Calculated properties

1. Ta2NbW3C4 [No. 6]: r2SCAN meta-GGA unit-cell volume 121.3 Å³, number of formula units Z 1
2. Cu5ZnSi [No. 63]: r2SCAN meta-GGA conventional cell volume 345.5 Å³, number of formula units Z 4
3. WGeSi [No. 8]: SevenNet-0 (machine-learned potential) unit cell volume 262.3 Å³, number of atoms in the cell 18
4. Al2Ga2P3As [No. 156]: r2SCAN meta-GGA unit-cell volume 167.7 Å³, number of formula units Z 1
5. Ba2NiAuN [No. 123]: r2SCAN meta-GGA unit cell volume (Z = 1) 118.2 Å³
6. cubic Ba2BiTaO6: DFT (PBEsol) unit cell volume 633.6 Å³, number of atoms in the cell 40
7. BaPt2Cd4 [No. 136]: r2SCAN meta-GGA unit-cell volume (14 atoms) 317.5 Å³
8. TiCuFeAl [No. 216]: WC unit cell volume (16 atoms) 202.7 Å³
9. Cd3ZnSe4 [No. 215]: SevenNet-0 (machine-learned potential) conventional cell volume 226.3 Å³, number of formula units Z 1, volume per atom 28.29 Å³
10. monoclinic aluminum orthoniobate: DFT (PBEsol) unit cell volume 282.1 Å³, number of atoms in the cell 24
11. K3Mo10O30 [No. 12]: PBE+U conventional cell volume (Z = 2) 1299 Å³
12. Ru2Al3 [No. 139]: PET-OMat-S (machine-learned potential) volume of the conventional unit cell (10 atoms) 138.4 Å³
13. MnAu3 [No. 221]: SevenNet-l3i5 (machine-learned potential) (remark: not the ground state) cell volume V (Z = 1) 67.34 Å³
14. In4AlBAs6 [No. 156]: DFT (PBEsol) conventional cell volume (Z = 1) 298.4 Å³
15. molybdenum monophosphide [No. 187]: DFT (PBE) unit-cell volume (Z = 1) 29.02 Å³, volume per atom 14.51 Å³
16. Mo5TcGe6Si6 [No. 13]: r2SCAN meta-GGA cell volume V (36 atoms) 508.7 Å³, volume per atom 14.13 Å³
17. Ni2In3 [No. 164]: DFT (PBE) unit cell volume 91.35 Å³, number of formula units Z 1, volume per atom 18.27 Å³
18. YSc2H3I6 [No. 8]: HSE06+D3(BJ) cell volume 553.5 Å³, number of formula units Z 2, volume per atom 23.06 Å³
19. Sr2TiHfO6 [No. 38]: DFT (PBE) cell volume 268.4 Å³, number of atoms in the cell 20
20. AlSiCN [P3m1]: AM05 volume of the unit cell 41.65 Å³, number of formula units Z 1
21. Ag3PO4 [P-43m]: MACE-MPA-0 (machine-learned potential) unit cell volume (Z = 1) 120.0 Å³
22. Hf3WO8 [No. 115]: PET-OMAD-S (machine-learned potential) volume of the conventional unit cell 126.3 Å³, number of atoms in the cell 12
23. Sn5Ge4Si3 [No. 8]: HSEsol cell volume V (Z = 2) 628.1 Å³
24. Na2LiSbSe4 [No. 82]: DFT (PBEsol) (remark: doubtful: it relaxed to a cell whose proportions differ from the given one's by over 8%) conventional cell volume (16 atoms) 425.3 Å³